Within r²SCAN, Y$_{3}$Ga$_{5}$ in Cmcm is found to have a bare Drude plasma energy of 3.20 eV, a lowest principal unscreened plasma frequency of 2.56 eV, a lowest plasmon excitation energy of 13.86 eV, a −ε′/ε″ (633 nm) of 0.03, a solar absorptivity of the opaque material of 42 % and a luminous transmittance of a 10 nm thick film of 27 %. Within r²SCAN, ZrTi2Mn in Immm is found to have a bare Drude plasma energy of 3.76 eV, a lowest principal unscreened plasma frequency of 3.59 eV, a lowest plasmon excitation energy of 17.60 eV, a solar absorptivity of the opaque material of 41 %, a luminous transmittance of a 10 nm thick film of 14 % and a hyperbolic bandwidth of 0.00 eV. Within r²SCAN, HfAs$_{2}$ in I4/mcm is found to have a bare Drude plasma energy of 2.94 eV, a lowest principal unscreened plasma frequency of 2.67 eV, a lowest plasmon excitation energy of 0.65 eV, an interband absorption onset energy of 0.67 eV, an optical transparency window width ΔE above the plasmon of 0.02 eV and a solar absorptivity of the opaque material of 55 %. Nb$_{3}$Be$_{2}$ in P4/mbm was studied in r²SCAN, where its bare Drude plasma energy equals 4.49 eV, its lowest principal unscreened plasma frequency equals 4.02 eV, its lowest plasmon excitation energy equals 20.35 eV, its −ε′/ε″ (633 nm) equals 0.05, its solar absorptivity of the opaque material equals 39 % and its luminous transmittance of a 10 nm thick film equals 24 %. Within r²SCAN, Mg$_{3}$Sn$_{5}$ in P4/mmm is found to have a bare Drude plasma energy of 8.11 eV, a lowest principal unscreened plasma frequency of 5.68 eV, a lowest plasmon excitation energy of 13.06 eV, a −ε′/ε″ (633 nm) of 1.5, a solar absorptivity of the opaque material of 15 % and a luminous transmittance of a 10 nm thick film of 15 %. Within r²SCAN, SrCaAgAu in F-43m is found to have a bare Drude plasma energy of 5.71 eV, a lowest plasmon excitation energy of 6.92 eV, a −ε′/ε″ (633 nm) of 0.07, a solar absorptivity of the opaque material of 35 %, a luminous transmittance of a 10 nm thick film of 43 % and a ⟨ε$_{2}$^inter⟩ (800–2500 nm) of 6.0. AlGe in Cmc21 was studied in r²SCAN, where its bare Drude plasma energy equals 5.40 eV, its lowest principal unscreened plasma frequency equals 1.55 eV, its lowest plasmon excitation energy equals 15.18 eV, its solar absorptivity of the opaque material equals 47 %, its luminous transmittance of a 10 nm thick film equals 35 % and its hyperbolic bandwidth equals 1.51 eV. Within r²SCAN, Cu6AuZn in P-6m2 is found to have a bare Drude plasma energy of 7.70 eV, a lowest principal unscreened plasma frequency of 7.52 eV, a −ε′/ε″ (633 nm) of 1.3, a solar absorptivity of the opaque material of 22 %, a luminous transmittance of a 10 nm thick film of 32 % and a hyperbolic bandwidth of 0.00 eV. Within r²SCAN, Ca$_{4}$Au$_{3}$In in Pmmm is found to have a bare Drude plasma energy of 4.86 eV, a lowest principal unscreened plasma frequency of 4.26 eV, a lowest plasmon excitation energy of 2.32 eV, an optical transparency window width ΔE above the plasmon of 0.00 eV, a −ε′/ε″ (633 nm) of 1.9 and a solar absorptivity of the opaque material of 28 %. Within r²SCAN, ScMgIr$_{2}$ in P4/mmm is found to have a bare Drude plasma energy of 6.91 eV, a lowest principal unscreened plasma frequency of 6.71 eV, a lowest plasmon excitation energy of 14.46 eV, a −ε′/ε″ (633 nm) of 0.41, a solar absorptivity of the opaque material of 37 % and a luminous transmittance of a 10 nm thick film of 30 %. La$_{2}$CeYN$_{4}$ in P2/m was studied in r²SCAN, where its bare Drude plasma energy equals 3.01 eV, its lowest principal unscreened plasma frequency equals 2.64 eV, its lowest plasmon excitation energy equals 1.53 eV, its optical transparency window width ΔE above the plasmon equals 0.00 eV, its solar absorptivity of the opaque material equals 67 % and its luminous transmittance of a 10 nm thick film equals 61 %. Fe$_{2}$ZnAl$_{3}$ in P4/mmm was studied in r²SCAN, where its bare Drude plasma energy equals 3.53 eV, its lowest principal unscreened plasma frequency equals 1.80 eV, its lowest plasmon excitation energy equals 18.50 eV, its solar absorptivity of the opaque material equals 44 %, its luminous transmittance of a 10 nm thick film equals 26 % and its hyperbolic bandwidth equals 0.00 eV. CaY$_{2}$Au$_{4}$In in R$\bar{3}$m was studied in r²SCAN, where its bare Drude plasma energy equals 3.87 eV, its lowest principal unscreened plasma frequency equals 3.79 eV, its lowest plasmon excitation energy equals 11.86 eV, its −ε′/ε″ (633 nm) equals 0.54, its solar absorptivity of the opaque material equals 35 % and its luminous transmittance of a 10 nm thick film equals 31 %. Within r²SCAN, KNa$_{11}$ in P6/mmm is found to have a bare Drude plasma energy of 5.09 eV, a lowest principal unscreened plasma frequency of 4.90 eV, a lowest plasmon excitation energy of 5.62 eV, a −ε′/ε″ (633 nm) of 16, a solar absorptivity of the opaque material of 4 % and a luminous transmittance of a 10 nm thick film of 84 %. Within r²SCAN, Sc5Ru4Al in P4/mmm is found to have a bare Drude plasma energy of 5.71 eV, a lowest principal unscreened plasma frequency of 4.62 eV, a lowest plasmon excitation energy of 11.97 eV, a solar absorptivity of the opaque material of 43 %, a luminous transmittance of a 10 nm thick film of 29 % and a hyperbolic bandwidth of 0.00 eV. Within r²SCAN, Sc$_{2}$TiTaN$_{4}$ in P2/m is found to have a bare Drude plasma energy of 6.05 eV, a lowest principal unscreened plasma frequency of 5.26 eV, a lowest plasmon excitation energy of 15.33 eV, a −ε′/ε″ (633 nm) of 1.9, a solar absorptivity of the opaque material of 31 % and a luminous transmittance of a 10 nm thick film of 66 %.